Calculated properties

1. iridium zinc antimonide IrZn2Sb (space group C2/m, monoclinic): r2SCAN+rVV10 cell volume 2744 Å³, number of formula units Z 40
2. InGa3Te4 (space group R3m): HSE06+D3 unit-cell volume (hexagonal axes, 24 atoms) 717.6 Å³
3. SnGeSeTe (space group R3m, rhombohedral): PBEsol unit-cell volume (hexagonal axes) 316.4 Å³, number of atoms in the cell 12
4. lithium aluminum gallium oxide Li4AlGa3O8 (space group P1, triclinic): PET-OMAD-S+D3(BJ) (machine-learned potential) volume of the conventional unit cell (16 atoms) 165.0 Å³
5. WRuSi (space group F-43m): PET-OMat-S (machine-learned potential) conventional cell volume 197.9 Å³, number of atoms in the cell 12
6. lead silicide Pb3Si5 (space group Amm2, orthorhombic): PET-MAD-S 1.6 (machine-learned potential) volume of the unit cell 432.6 Å³, number of formula units Z 2, volume per atom 27.04 Å³
7. intermetallic BaAuAl2Sn (space group I4mm, tetragonal): r2SCAN volume of the conventional unit cell 245.0 Å³, number of atoms in the cell 10
8. cesium iron oxide CsFeO4 (space group Pnma, orthorhombic): r2SCAN+U cell volume V 454.1 Å³, number of formula units Z 4
9. VTaCSi (space group R3m): SevenNet-l3i5 (machine-learned potential) unit cell volume (hexagonal axes) 151.7 Å³, number of formula units Z 3
10. Ga5P2As2Sb (space group Imm2): GFN1-xTB (tight binding) unit cell volume (20 atoms) 486.0 Å³
11. intermetallic AgAu2 (space group C2/m, monoclinic): EAM (force field) conventional cell volume 201.3 Å³, number of atoms in the cell 12, volume per atom 16.78 Å³
12. V6CN2 (space group P-31m, trigonal): PBEsol unit cell volume (9 atoms) 92.89 Å³
13. D023 Al3Zr (space group I4/mmm, tetragonal): PBEsol cell volume V (Z = 4) 273.1 Å³
14. HgCu2SiSe4 (space group I-42m, tetragonal): OFR2 volume of the conventional unit cell 354.6 Å³, number of atoms in the cell 16
15. indium niobium oxide InNbO3 (space group Pca2_1, orthorhombic): r2SCAN volume of the unit cell 300.6 Å³, number of atoms in the cell 20
16. Li4AgF5 (space group R-3m): r2SCAN+rVV10 unit cell volume (hexagonal axes, 30 atoms) 278.7 Å³, volume per atom 9.290 Å³
17. intermetallic PdCu2Sn2 (space group P-6m2, hexagonal): LDA unit cell volume 86.76 Å³, number of formula units Z 1, volume per atom 17.35 Å³
18. Al3PAsSb (space group P3m1, trigonal): LDA cell volume 281.4 Å³, number of formula units Z 2
19. Ca2Au4ZnGaIn2 (space group C222): MACE-MPA-0 (machine-learned potential) unit cell volume 452.6 Å³, number of atoms in the cell 20, volume per atom 22.63 Å³
20. InKSiGeO6 (space group C2, monoclinic): r2SCAN volume of the conventional unit cell (Z = 4) 514.9 Å³, volume per atom 12.87 Å³
21. YPdGa (space group Pnma): r2SCAN+rVV10 volume of the unit cell 232.3 Å³, number of atoms in the cell 12, volume per atom 19.36 Å³
22. LiSrBi (space group Pnma): HSE06 unit cell volume (12 atoms) 346.4 Å³
23. ScHf3Zr2C4N2 (space group Pmma): r2SCAN cell volume V 298.1 Å³, number of formula units Z 2
24. rubidium manganese iodide Rb2MnI4 (space group I4/mmm, tetragonal): MACE-MPA-0 (machine-learned potential) (remark: not the ground state) conventional cell volume (Z = 2) 630.5 Å³
25. lithium cadmium gallium telluride LiCd2GaTe4 (space group I-42m, tetragonal): optB88-vdW volume of the unit cell (16 atoms) 529.2 Å³
26. BiNaSeTe (space group R3m, rhombohedral): vdW-DF-C09 unit-cell volume (hexagonal axes, 12 atoms) 353.2 Å³
27. Ir2NiSn (space group P4/mmm): LDA unit cell volume (Z = 1) 56.63 Å³
28. Ni2La2AsP (space group P-6m2, hexagonal): r2SCAN volume of the conventional unit cell 118.9 Å³, number of formula units Z 1
29. WMoO6 (space group P4mm): LDA unit-cell volume 108.9 Å³, number of atoms in the cell 8, volume per atom 13.61 Å³
30. AuCu4In (space group F-43m): HSEsol unit-cell volume 333.3 Å³, number of atoms in the cell 24
31. cesium manganese aluminum fluoride CsMnAlF6 (space group Imma, orthorhombic): r2SCAN+U conventional cell volume 546.5 Å³, number of formula units Z 4
32. intermetallic MgYAuAg (space group F-43m, cubic): PBEsol cell volume (Z = 4) 322.7 Å³